First-principles data

We ran Boltzmann equation in PBEsol on ZrNiGe half-Heusler (temperature: 300) and found that its mean κL at 300 K (BTE, PBEsol) is 20.93 W/(m·K), its PBEsol Boltzmann-transport lattice thermal conductivity κl along the lowest-κ direction at 300 K is 20.93 W/(m·K), its lattice thermal conductivity anisotropy κ_max/κ_min at 300 K (PBEsol, BTE) is 1.00, its mean relative phonon linewidth at 300 K (BTE, PBEsol) is 0.51 % and its interband tunnelling share of κ_lat at 300 K (Boltzmann equation, PBEsol functional) is 0.43 %.